Formula & Space group & System & Theory & Median MFP of heat-carrying phonons [nm] & κ-weighted median phonon speed [km s⁻¹] & κ-weighted median phonon relaxation time [ps] \\
\hline
HfTi2Pt4Sb4 & I-42m & at 600 K & r2SCAN & 59 & 2.1 & 23 \\
GaAl3N4 & Cm & at 300 K & r2SCAN & 570 & 5.1 & 93 \\
Gd2Hf2O7 & C2/m & T = 300 K & r2SCAN & 37 & 2.5 & 14 \\
MgVO3 & Cmcm & T = 300 K & r²SCAN+U & 67 & 3.9 & 14 \\
BaMgAsF & P4/nmm & at 300 K & r2SCAN & 19 & 2.0 & 11 \\
NdYb3S6 & P21/m & T = 300 K & r²SCAN+rVV10 & 35 & 1.9 & 18 \\
Y6IrO12 & R-3 & T = 600 K & r2SCAN & 20 & 3.3 & 5.6 \\
PrOBr & P4/nmm & T = 300 K & r²SCAN+rVV10 & 16 & 2.4 & 7.4 \\
Mn2VSe4 & C2/m & T = 600 K & r2SCAN & 6.0 & 2.1 & 2.7 \\
Sc2O2(SeO3) & P21/c & at 600 K & r2SCAN & 16 & 3.1 & 5.3 \\
CaGaAlSe4 & P4/nbm & T = 300 K & r²SCAN+rVV10 & 21 & 2.3 & 8.2 \\
La2O2Se & P63/mmc & at 300 K & r2SCAN & 38 & 2.5 & 15 \\